Computed values

At the hybrid DFT (HSE06) level, a Mg–As defect pair (Mg_Si–As_Si) in quartz (silicon dioxide) (P3221) shows a metastable (-1/-2) defect level above the top of the valence band of 6.62 eV and a metastable (-1/-2) defect level below the bottom of the conduction band of 1.16 eV.
At the r2SCAN+rVV10 level, Cs3K2CuSb2 (R-3m) shows an average volume of cesium atoms by Bader partitioning of 39.5 Å³, an average volume of potassium atoms by Bader partitioning of 24.1 Å³, an average volume of copper atoms by Bader partitioning of 23.9 Å³ and an average volume of antimony atoms by Bader partitioning of 60.4 Å³.
At the DFT (r2SCAN) level, Ta3B4 on Ge(110) shows an interface energy per unit area of 1.62 J m⁻².
At the DFT (r2SCAN) level, Sr3InN3 (P63/m) shows a computed smallest direct gap of 0.77 eV.
At the r2SCAN+rVV10 level, Cu9In11Se20 (I-4) shows an energy above hull (E_hull) of 46 meV/atom, an E_coh of 3.51 eV per atom and a calculated density of 5.67 g/cc.
At the r2SCAN+rVV10 level, Tl3PmY2S6 (C2/m) shows a CBM effective mass of 1.00 mₑ.
According to r2SCAN+U, Ac3Co2NbO9 (P21/c) has a largest site-resolved magnetic moment of 2.57 μ_B, a net magnetization of 0.00 T and a magnetic energy difference ΔE = E_other − EFM (lowest-energy other order) of -53 meV per magnetic atom.
According to DFT-PBEsol, PtAu3Pd3Al (C2/c) has a calculated density of 15.32 g/cc, a mean nearest-neighbor separation of 2.732 Å, an a of 5.628 Å, a lattice constant b of 15.52 Å, a unit-cell parameter c of 5.621 Å and a lattice parameter β (conventional cell) of 91.53 degrees.
At the DFT-PBEsol level, RuCuIr2 (Fm-3m) shows a lowest ω_opt(Γ) (< 0 if imaginary) of 96.55 cm⁻¹.
At the HISS level, NaCl-type gallium(II) telluride (under +6.75% shear between [001] and [110]) shows a lowest ω_opt(Γ) (< 0 if imaginary) of 35.08 cm⁻¹.
According to DFT-PBEsol, LaInCu2O4 (P-3m1) has a compression modulus of 112 GPa.
According to r2SCAN+U, GdVO3 (Pc) has a splitting between the top valence band and the next same-spin band of 0.00 eV.